{"compound": "CuAu-ordered InGaP2", "space_group": "P-4m2", "method": "DFT-PBE", "volume of the unit cell [Å³]": 94.89, "number of atoms in the cell": 4}
{"compound": "LiZr2Sb3", "space_group": "P-4m2", "method": "r2SCAN+rVV10", "volume of the conventional unit cell (Z = 1) [Å³]": 136.5}
{"compound": "Au5Ge (gold germanide)", "space_group": "No. 12", "method": "PET-OMat-S (machine-learned potential)", "cell volume V [Å³]": 217.8, "number of formula units Z": 2, "volume per atom [Å³]": 18.15}
{"compound": "WPt intermetallic", "space_group": "No. 51", "method": "vdW-DF2", "unit cell volume (4 atoms) [Å³]": 67.14}
{"compound": "CsScZnF6 (cesium scandium zinc fluoride)", "space_group": "No. 149", "method": "PET-MAD-S 1.6+D3(BJ) (machine-learned potential)", "conventional cell volume [Å³]": 165.0, "number of formula units Z": 1}
{"compound": "FeNiPd6 intermetallic", "space_group": "No. 123", "method": "DFT-r2SCAN", "cell volume [Å³]": 114.0, "number of atoms in the cell": 8}
{"compound": "TaV2C3", "space_group": "P-6m2", "method": "DFT-r2SCAN", "remark": "doubtful", "volume of the unit cell (Z = 2) [Å³]": 121.3}
{"compound": "FePdCo2", "space_group": "I4/mmm", "method": "DFT-r2SCAN", "cell volume V [Å³]": 98.48, "number of formula units Z": 2}
{"compound": "Rb4Si2Se3S3", "space_group": "No. 8", "method": "r2SCAN+rVV10", "unit cell volume (24 atoms) [Å³]": 736.8}
{"compound": "ScGa3Al2N6 (scandium gallium aluminum nitride)", "space_group": "No. 3", "method": "DFT-r2SCAN", "volume of the unit cell [Å³]": 138.8, "number of formula units Z": 1}
{"compound": "Ti2PdAg intermetallic", "space_group": "No. 225", "method": "DFT (LDA)", "remark": "doubtful", "unit-cell volume [Å³]": 248.6, "number of atoms in the cell": 16, "volume per atom [Å³]": 15.54}
{"compound": "TiO2 (titanium oxide)", "space_group": "No. 137", "method": "MACE-MPA-0 (machine-learned potential)", "cell volume (6 atoms) [Å³]": 62.84, "volume per atom [Å³]": 10.47}
{"compound": "CaC2-type LuC2", "space_group": "No. 139", "method": "DFT-PBEsol", "unit-cell volume (6 atoms) [Å³]": 73.85}
{"compound": "LiMnN (lithium manganese nitride)", "space_group": "No. 14", "method": "DFT-r2SCAN", "unit cell volume (Z = 4) [Å³]": 123.0}
{"compound": "SrCuSi2 (strontium copper silicide)", "space_group": "No. 11", "method": "DFT-PBEsol", "volume of the conventional unit cell [Å³]": 148.9, "number of atoms in the cell": 8}
{"compound": "CuInTe2 (copper indium telluride)", "space_group": "No. 31", "method": "DFT-PBEsol", "volume of the conventional unit cell [Å³]": 237.7, "number of atoms in the cell": 8}
{"compound": "InPt2Si2 (indium platinum silicide)", "space_group": "No. 12", "method": "PET-OMAD-S (machine-learned potential)", "unit cell volume [Å³]": 169.5, "number of formula units Z": 2}
{"compound": "In2PSb", "space_group": "No. 31", "method": "vdW-DF3-opt2", "unit cell volume [Å³]": 243.5, "number of formula units Z": 2}
{"compound": "CuAl4InO8 (copper aluminum indium oxide)", "space_group": "No. 160", "method": "DFT (LDA)", "conventional cell volume (hexagonal axes, 42 atoms) [Å³]": 408.6}
{"compound": "K2Pt3Te4", "space_group": "Fmmm", "method": "r2SCAN+rVV10", "conventional cell volume [Å³]": 1054, "number of formula units Z": 4, "volume per atom [Å³]": 29.29}
{"compound": "SrYCu4 intermetallic", "space_group": "No. 12", "method": "DFT-r2SCAN", "cell volume V (Z = 4) [Å³]": 461.5}
{"compound": "Sr2Ge2SeS3", "space_group": "No. 4", "method": "r2SCAN+rVV10", "unit-cell volume [Å³]": 386.9, "number of atoms in the cell": 16, "volume per atom [Å³]": 24.18}
{"compound": "CaCrAs2", "space_group": "R-3m", "method": "DFT-r2SCAN", "conventional cell volume (hexagonal axes) [Å³]": 248.0, "number of atoms in the cell": 12, "volume per atom [Å³]": 20.67}
{"compound": "W2VSnS8", "space_group": "P3m1", "method": "rev-vdW-DF2", "volume of the conventional unit cell [Å³]": 228.5, "number of atoms in the cell": 12}